| formula | space group | method | remark | result |
|---|---|---|---|---|
| AgZnInSe3 | C222_1, No. 20 | hybrid DFT (HSE06) | - | net magnetic moment 0.00 μB per formula unit |
| CoGeS3 | P4_2/mcm, No. 132 | DFT (r2SCAN) | - | total spin moment 0.00 μB/formula unit |
| Mn4Ru4Rh4Si3Ge | P-43m | DFT-PBEsol | another spin order may be lower | magnetic moment per formula unit 16.05 μB |
| LiMnVF6 | P4_2nm, No. 102 | DFT (LDA) | other calculations of this phase find no net moment | total spin moment 7.00 μB per formula unit |
| YMgNiZn | F-43m, No. 216 | DFT (r2SCAN) | - | total spin moment 0.00 μB per formula unit |
| Ca3Mg5Si4O16 | Pm | DFT (r2SCAN) | - | total magnetic moment 0.00 μB per formula unit |
| CaHf2N3 | Immm, No. 71 | r²SCAN+rVV10 | - | total spin moment 0.00 μB per formula unit |
| WSeS | Pc | vdW-DF3-opt2 | - | net magnetic moment 0.00 μB/formula unit |
| NiPd2O3 | Pnma, No. 62 | r²SCAN+U | - | net magnetisation per formula unit 0.00 Bohr magnetons |
| MgSiSeS2 | Cmc21 | rev-vdW-DF2 | - | total magnetic moment 0.00 μB/formula unit |
| YCo2Al5 | Immm, No. 71 | DFT (r2SCAN) | - | magnetic moment 0.00 μB per formula unit |
| Fe4GaAl3 | Pmmm, No. 47 | DFT (r2SCAN) | - | magnetic moment 0.00 μB/formula unit |
| TiCo2As | Fm-3m | DFT (r2SCAN) | - | total magnetic moment 2.79 μB/formula unit |
| TiBr2Cl | Ama2, No. 40 | rVV10 | - | magnetic moment 0.25 μB/formula unit |
| LiMo3Se3 | P63/m | DFT (r2SCAN) | - | total spin moment 0.00 μB/formula unit |
| PrRhO3 | Pnma | r²SCAN+rVV10 | 4f moments left out | magnetic moment 0.00 μB/formula unit |